First-principles data

According to DFT (r2SCAN), CaMgAgGa2 in I-4m2, tetragonal has a hyperbolic bandwidth of 0.00 eV and a mean interband ε″ (800–2500 nm) of 21. According to DFT (r2SCAN), Y3MgPd3 in Cmcm has an average volume per atom of 22.2 Å³/atom. According to DFT (r2SCAN), Au2O3 in Fdd2, orthorhombic has a net magnetic moment μ of 0.00 μB per atom. At the r2SCAN0 level, SrHfV2O8 in C2/m, monoclinic ([001] axis strained uniaxially by +1.5%) shows a calculated smallest direct gap of 5.734 eV.